First-principles data

r²SCAN predicts that monoclinic K4NpO2(SO4)2Cl (P2/c) has a hull distance of 0.0 meV atom⁻¹, a cohesive energy per atom of 4.69 eV atom⁻¹, a density ρ of 3.40 g/cc and a spin-orbit-corrected formation energy per atom of -2.276 eV atom⁻¹.

r2SCAN+rVV10 predicts that monoclinic RbTlSiSe2S (C2/m) has a hull distance of 0.0 meV atom⁻¹, a cohesive energy per atom of 3.67 eV atom⁻¹, a density ρ of 4.72 g/cc and a spin-orbit-corrected formation energy per atom of -0.899 eV atom⁻¹.

r2SCAN+rVV10 gives C12H8ClNO5S (P-1) a hull distance of 400 meV atom⁻¹, a cohesive energy per atom of 5.01 eV atom⁻¹ and a density ρ of 1.68 g/cc.

r2SCAN+rVV10 gives trigonal ordered K0.5Na2.5Bi (P3m1) a hull distance of 22 meV atom⁻¹, a cohesive energy per atom of 1.95 eV atom⁻¹, a density ρ of 3.65 g/cc and a spin-orbit-corrected formation energy per atom of -0.481 eV atom⁻¹.

r²SCAN gives weberite Na2MgInF7 a hull distance of 0.0 meV atom⁻¹, a cohesive energy per atom of 4.31 eV atom⁻¹ and a density ρ of 3.80 g/cc.

r²SCAN gives Sr2HfTcO6 (Fm-3m) a hull distance of 20 meV atom⁻¹, a cohesive energy per atom of 6.35 eV atom⁻¹, a density ρ of 6.89 g/cc and a spin-orbit-corrected formation energy per atom of -3.019 eV atom⁻¹.

r2SCAN+rVV10 predicts that monoclinic C14H18BrF2NO3 (P21) has a hull distance of 236 meV atom⁻¹, a cohesive energy per atom of 4.61 eV atom⁻¹ and a density ρ of 1.61 g/cc.

r2SCAN+U predicts that AgNiAuF6 (P-31c) has a hull distance of 162 meV atom⁻¹, a density ρ of 6.19 g/cc and a spin-orbit-corrected formation energy per atom of -1.485 eV atom⁻¹.

r²SCAN predicts that B-tantala has a hull distance of 0.0 meV atom⁻¹, a cohesive energy per atom of 7.39 eV atom⁻¹, a density ρ of 8.75 g/cc and a spin-orbit-corrected formation energy per atom of -3.085 eV atom⁻¹. Measurements on Ta2O5 (orthorhombic) find a density of 8 g/cm³. Measurements on Ta2O5 (phase not stated) find a cohesive energy of 7.16 eV per atom (atomization enthalpy at 298 K, from measured heats, thermochemical cycle) and a formation enthalpy of -489 kcal/mol (298 K).

r2SCAN+rVV10 gives monoclinic Ba2SiSe2S2 (P21/m) a hull distance of 37 meV atom⁻¹, a cohesive energy per atom of 4.77 eV atom⁻¹ and a density ρ of 4.44 g/cc.

r²SCAN predicts that triclinic Yb3AuO6 (P-1) has a hull distance of 0.0 meV atom⁻¹, a cohesive energy per atom of 5.34 eV atom⁻¹, a density ρ of 10.39 g/cc and a spin-orbit-corrected formation energy per atom of -2.729 eV atom⁻¹.

r²SCAN predicts that trigonal SrCdSbH (P3m1) has a hull distance of 13 meV atom⁻¹, a cohesive energy per atom of 2.60 eV atom⁻¹, a density ρ of 5.55 g/cc and a spin-orbit-corrected formation energy per atom of -0.661 eV atom⁻¹.